triclinic C8H9N3O2 (#2) by r²SCAN+rVV10 -> elastic stiffness constant C24 -0.8 GPa, elastic stiffness constant C25 -0.3 GPa, elastic stiffness constant C26 1.4 GPa, elastic stiffness constant C34 -0.6 GPa, elastic stiffness constant C35 1.1 GPa, elastic stiffness constant C36 5.9 GPa
YCu2Au4 (I4/mmm) by DFT (r2SCAN) -> yttrium 4d occupation number per atom 2.1, yttrium 4d band centre (filled states only, Fermi level at zero) -3.33 eV, copper 3d occupation number per atom 9.8, copper 3d band centre (filled states only, Fermi level at zero) -2.33 eV, gold 5d occupation number per atom 9.7, gold 5d band centre (filled states only, Fermi level at zero) -4.84 eV
tetragonal HfRh7As2 (#139) by DFT (r2SCAN) -> unscreened Drude plasma energy 3.98 eV, minimum unscreened plasma energy over polarizations 2.81 eV, energy of the lowest plasmon mode 19.07 eV, solar-weighted absorptance of an optically thick sample 40 %, visible light transmittance of a 10 nm film 19 %, width of the energy range where the principal components of Re ε differ in sign 0.00 eV
orthorhombic Cd2ZnSe2S (#36), neutral S-site vacancy, sulfur chemical potential at its upper limit by r²SCAN+rVV10 -> defect formation energy (no ionic relaxation) 4.15 eV, change in total magnetization 0.0 μB
orthorhombic InAuSb2 (#25) by DFT (LDA) (remark: doubtful: the cells may differ in a second way, such as a distortion that only some of them made, so their differences needn't come from the stated change) -> lowest zone-center optical phonon frequency (negative if imaginary) 40.57 cm⁻¹
hexagonal Mg3BN3 (#194) by DFT (r2SCAN) -> calculated band-gap energy 1.83 eV
Hf3GeSi (#127), random alloy by DFT (r2SCAN) -> volume per atom 18.3 Å³/atom
HgAu2SiSe2S2 (C2) by hybrid DFT (HSE06) -> calculated direct gap E_g^dir 2.41 eV, calculated band gap including spin-orbit coupling 2.19 eV
4H-SiC (#186), Ga at the C position, Wyckoff site 2b, x = 1/3, y = 2/3, z = 0.44 by r²SCAN with HSE06 band edges (remark: further charges may be stable) -> emission bandwidth at 300 K for hole capture by a center of charge -1 0.41 eV
hexagonal Hf5PdSn3 (#193) by DFT (r2SCAN) -> ħω_p 2.87 eV, root-mean-square Fermi velocity 3.18 ×10⁵ m/s, ρλ 20.8 ×10⁻¹⁶ Ω m², minimum plasma energy ħω_p 2.03 eV, highest plasma frequency ω_p in any direction 4.04 eV, product of bulk resistivity and mean free path (ρ_0λ) along the optimal axis 11.5 ×10⁻¹⁶ Ω m²
YVSe2S2 (P-1) by r²SCAN+rVV10 -> bulk/shear modulus ratio 1.94, P-wave velocity V_P 2.99 km s⁻¹, transverse elastic wave velocity v_t 1.65 km s⁻¹, Debye velocity 1.84 km s⁻¹, Debye temperature θ_D 186 K, lower limit of lattice thermal conductivity 0.40 W m-1 K-1
rhombohedral CdGa4As4S (#160) by Boltzmann equation in r²SCAN+rVV10 -> off-diagonal share of the lattice thermal conductivity at 300 K from r2SCAN Boltzmann transport 0.71 %, κ_ph anisotropy ratio (max/min, 300 K, r2SCAN-BTE) 2.09, κ_lat along the lowest-conductivity axis (T = 300 K, BTE, r²SCAN) 9.19 W m-1 K-1, average phonon linewidth-to-frequency ratio at 300 K from the Boltzmann transport equation with r2SCAN 0.72 %, average κ_L at 300 K (BTE, r2SCAN) 15.84 W m-1 K-1, mean phonon thermal conductivity κ_ph at 300 K and 20 nm grain size calculated using r2SCAN with van der Waals corrections 3.79 W m-1 K-1